Calculated properties

manganese gallium nitride (Pm-3m, no. 221) by DFT (r2SCAN) -> heat of formation -0.41 eV/atom
Sr2FeAuS4 (P-1, no. 2) by DFT (r2SCAN) -> calculated density 4.25 g/cm3, energy above the lowest-energy combination of other phases 62 meV atom⁻¹, E_coh 4.31 eV/atom
Na2Er2O(BO3)2 (P21/c, no. 14) by DFT (r2SCAN) -> mean atomic volume 11.2 Å³ per atom
GeAs2Se4 (R-3m, no. 166) by r2SCAN+rVV10 -> basal-plane hole effective mass 0.39 mₑ, mh* (∥ c) 0.25 mₑ
MgAl2Br8 (C2/c, no. 15) by r2SCAN+rVV10 -> electron effective mass mn* (density of states) 0.38 mₑ, conduction band effective density of states Nc at 300 K 5.9e+18 per cm³, gap to the next-higher conduction band 0.83 eV, hole effective mass 5.2 mₑ, valence band DOS mass 9.1 mₑ, effective DOS Nv (T = 300 K) 6.9e+20 per cm³
Sc6As3P2Te (C2/m, no. 12) by DFT (r2SCAN) -> hyperbolic spectral bandwidth Δ(ħω) 0.00 eV, mean imaginary dielectric constant ε₂ due to interband transitions at wavelengths of 800 to 2500 nm 5.2
Ca4AgGa (C2/c, no. 15) by DFT (r2SCAN) -> mean atoms-in-molecules (AIM) basin volume for Ca 20.0 Å^3, mean atoms-in-molecules (AIM) basin volume for Ag 49.5 Å^3, mean atoms-in-molecules (AIM) basin volume for Ga 61.6 Å^3
CaPt2Ga5 (Immm) by DFT (r2SCAN) (remark: metallic, and in good metals electrons carry most of the heat) -> bulk/shear modulus ratio 2.44, vl 4.02 km s⁻¹, speed of sound (transverse waves) 2.07 km s⁻¹, Debye velocity 2.32 km s⁻¹, T_Debye 262 K, minimum lattice thermal conductivity κ_min 0.66 W/(m K)
In4NP3 (R3m, no. 160), +2% biaxial strain in the (0001) plane by DFT (r2SCAN) (remark: doubtful: the average over energy may be far from the value at the Fermi level itself, and can even change the other way) -> average DOS within approximately ±0.2 eV of the Fermi level 0.041 states/eV per atom
Tl3UGe2Te6 (C2/m, no. 12) by r2SCAN+rVV10 -> formation energy relative to the convex hull 41 meV atom⁻¹, E_coh 3.42 eV/atom, calculated density 7.53 g/cm3, ΔHf (incl. SOC) -0.377 eV/atom
Mn2V4O9 (C2/c) by hybrid DFT (HSE06) -> calculated energy gap for one spin direction 5.16 eV
FePtNi2 (P4/mmm), neutral Fe vacancy, 32-atom cell, from the pure elements by MACE-MPA-0 (machine-learned potential) -> formation energy E_f 1.49 eV
Bi4Mn3ScO12 (C2) by hybrid DFT (HSE06) -> calculated energy gap 2.22 eV
AgPdSe4 (P2/m) by DFT (r2SCAN) -> mean atoms-in-molecules (AIM) basin volume for Ag 19.5 Å^3, mean atoms-in-molecules (AIM) basin volume for Pd 16.1 Å^3, mean atoms-in-molecules (AIM) basin volume for Se 24.5 Å^3
HfTi2N3 (Immm, no. 71) by DFT (r2SCAN) -> stiffness matrix element C11 514 GPa, stiffness matrix element C12 135 GPa, stiffness matrix element C13 177 GPa, stiffness matrix element C22 607 GPa, stiffness matrix element C23 146 GPa, stiffness matrix element C33 490 GPa
SrNiC2 (Amm2, no. 38), conduction-band electrons by r2SCAN with spin–orbit coupling (remark: The undoped crystal's own electrons and holes change the coefficient by 10 μV/K or more up to 10¹⁹ per cm³ at 300 K, up to 10²⁰ at 600 K and up to 10²⁰ at 900 K, and the second set's often at heavier doping and lower temperature too. Those values hang on the gap, and on giving electrons and holes the same relaxation time. r2SCAN usually makes a gap too narrow. HSE06 gives these bands a gap of 0.51 eV) -> thermopower at 600 K for a doping level of 1e+18 cm⁻³ -44 uV/K, thermopower at 600 K for a doping level of 1e+19 cm⁻³ -65 uV/K, thermopower at 600 K for a doping level of 1e+20 cm⁻³ -194 uV/K, thermopower at 600 K for a doping level of 1e+21 cm⁻³ -122 uV/K
amorphous Si55La25Ti20 oxide by r2SCAN+rVV10 (remark: a learned potential made the glass) -> harmonic lattice specific heat CV at 500 K 0.667 kJ/(kg K), harmonic lattice specific heat CV at 600 K 0.701 kJ/(kg K)
NaInSnS4 (I-4), F on S's site by hybrid DFT (HSE06) (remark: further charges may be stable) -> transition level ε(+1/-1) measured from the VBM 2.21 eV, transition level ε(+1/-1) measured down from the CBM 0.96 eV
Pd4Bi3 (I4/mmm, no. 139) by MACE-MPA-0 (machine-learned potential) -> lowest ω_opt(Γ) (< 0 if imaginary) 31.44 cm⁻¹
YCuSnSe2S (Cmcm, no. 63), hole carriers by HSE06 with spin–orbit coupling -> max. power factor/τ (T = 300 K) 15 ×10¹⁰ W/(m K² s), max. power factor/τ (T = 600 K) 34 ×10¹⁰ W/(m K² s), max. power factor/τ (T = 900 K) 49 ×10¹⁰ W/(m K² s)
V6CN2 (P312, no. 149) by HSE12 -> lowest ω_opt(Γ) (< 0 if imaginary) 218.0 cm⁻¹
C28H26Cl6N4Pt (P-1, no. 2) by r2SCAN+rVV10 shifted to the HSE06 gap -> static refractive index n(0) 1.92, ε∞ 3.68, optical constant n at 589 nm 2.01, birefringence Δn at long wavelengths 0.418, birefringence (λ = 589 nm) 0.505, Abbe no. 12
CsRbHgF6 (P3m1, no. 156) by r2SCAN shifted to the HSE06 gap -> calculated absorption onset relative to the band gap 0.04 eV, direct optical absorption onset E_onset at 10 μm⁻¹ 3.47 eV, α_dir(589 nm) 0.00 per μm, ideal solar cell efficiency for a 0.5 μm thick absorber with direct absorption only 5.9 %
RbLiS (P4/nmm, no. 129) by hybrid DFT (HSE06) -> ε∞ 3.49, index of refraction (n) 1.87, birefringence 0.033, reflectance in the transparent region below the gap 0.092, electronic dipole polarizability 7.65 Å³ per formula unit